{"formula": "rock-salt gallium(II) telluride", "case": "-3% uniaxial strain along [111]", "xc": "HSE06 hybrid DFT", "wavenumber of the lowest-lying optical phonon at the Brillouin zone centre (negative if imaginary) [1/cm]": 69.06}
{"formula": "Sc0.5Y0.5VO4", "sg": "I4_1/amd, No. 141", "case": "substitutionally disordered alloy", "xc": "r2SCAN meta-GGA", "formation energy [eV atom⁻¹]": -3.21}
{"formula": "O1 Si1 Zr3", "sg": "Cmcm, No. 63", "case": "(100) surface, 5.2 Å film", "xc": "r2SCAN meta-GGA", "work function [eV]": 3.27}
{"formula": "Ir1 Ti1 Y1", "sg": "P4/nmm, No. 129", "xc": "r2SCAN meta-GGA", "hyperbolic window width [eV]": 0.00, "avg. Im ε_inter for λ from 800 to 2500 nm": 20}
{"formula": "Ba1 Ge1 O9 Si3", "sg": "P-6c2, No. 188", "case": "O self-interstitial (O_i), in the growth that favours it most", "xc": "r²SCAN with HSE06 band edges", "remark": "further charges may be stable", "defect formation energy at mid-gap [eV]": 2.87}
{"formula": "cubic ZnTe (110) with an orthorhombic ScAlN2 (110) [wurtzite (10-10)] overlayer", "xc": "r²SCAN+rVV10", "work of separation (WoS) [J m-2]": 0.945, "shortest interfacial contact distance [Å]": 1.95, "interface dipole [eV]": -1.83}
{"formula": "Co2 La3 Zn4", "sg": "C2/m, No. 12", "xc": "r²SCAN + spin-orbit coupling", "orbital moment μL of Co for spins parallel to [−0.19 0 1] [μB]": 0.085}
{"formula": "Pb5 S4 Se2 Sn1", "sg": "P-3m1, No. 164", "case": "+2.4% biaxial strain in the (11-20) plane", "xc": "DFT (PBEsol)", "wavenumber of the lowest-lying optical phonon at the Brillouin zone centre (negative if imaginary) [1/cm]": -48.93}